First-principles data

crystal & symmetry & theory & V/N [A^3/atom] \\
\hline
V2NiBe2Si & Cmcm & r²SCAN & 10.7 \\
double perovskite Ba2ScNbO6 & Fm-3m & PBEsol & 13.8 \\